DFT results

CrFeSi (Cmmm, No. 65)
functional: r²SCAN
Cr 3d electron count per atom (filled states): 5.2
band center ε_3d − EF of occupied Cr states: -2.51 eV
Fe 3d electron count per atom (filled states): 7.1
band center ε_3d − EF of occupied Fe states: -1.93 eV
Si 3p electron count per atom (filled states): 2.9
band center ε_3p − EF of occupied Si states: -4.90 eV

La2Rh4ZnSn3 (P-4m2)
functional: r²SCAN
La 5d electron count per atom (filled states): 2.0
band center ε_5d − EF of occupied La states: -2.44 eV
La 4f electron count per atom (filled states): 0.2
band center ε_4f − EF of occupied La states: -1.70 eV
Rh 4d electron count per atom (filled states): 8.5
band center ε_4d − EF of occupied Rh states: -2.41 eV

Y2Ti2GeSi (P4mm)
functional: r²SCAN
Y 4d electron count per atom (filled states): 2.1
band center ε_4d − EF of occupied Y states: -1.73 eV
Ti 3d electron count per atom (filled states): 2.9
band center ε_3d − EF of occupied Ti states: -1.32 eV
Ge 4s electron count per atom (filled states): 1.4
band center ε_4s − EF of occupied Ge states: -8.56 eV

V12Ga3As (Pmmm, No. 47)
functional: r²SCAN
As 4s electron count per atom (filled states): 1.5
band center ε_4s − EF of occupied As states: -12.56 eV
As 4p electron count per atom (filled states): 3.8
band center ε_4p − EF of occupied As states: -4.85 eV